Within DFT-r2SCAN, TiCoAs (Pnma) is found to have a volume of the conventional unit cell (Z = 4) of 159.4 Å³.

KSrNb2O6 (P4/mmm) was studied in OFR2, where its cell volume (Z = 1) equals 128.5 Å³.

Y2RhPtAl4 (Amm2) was studied in DFT-r2SCAN, where its unit cell volume (Z = 2) equals 304.2 Å³.

Within DFT-PBEsol, ZrTiNi8As4 (Cmmm) is found to have a conventional cell volume of 356.7 Å³, a number of formula units Z of 2 and a volume per atom of 12.74 Å³.

Within CHGNet 0.3.0 (machine-learned potential), tetragonal sodium niobium oxide (P4/mbm) is found to have a unit-cell volume of 125.0 Å³, a number of formula units Z of 2 and a volume per atom of 12.50 Å³.

Within r²SCAN+D4, platinum ditelluride (PtTe2) (P2_1/c) is found to have a cell volume V (Z = 2) of 149.6 Å³.

TiInSn (Cmcm) was studied in HSE12s, where its volume of the conventional unit cell equals 245.9 Å³ and its number of formula units Z equals 4.

HfIn2Ga (I-4m2) was studied in PET-OMat-S (machine-learned potential), where its unit cell volume (8 atoms) equals 168.4 Å³.